With HSE06, we obtain for MgCd2P2 (P-3m1) a hole density-of-states effective mass (HSE06) of 1.54 m_0, a m*_DOS,e (HSE06) of 0.77 m_0, a HSE06 hole complexity factor of 5.2, a smallest eigenvalue of the HSE06 hole effective mass tensor of 0.25 m_0, a largest principal hole effective mass (HSE06) of 1.06 m_0 and a minimum same-k energy spacing between the topmost valence band and the next near the valence band maximum in HSE06 of 0.02 eV.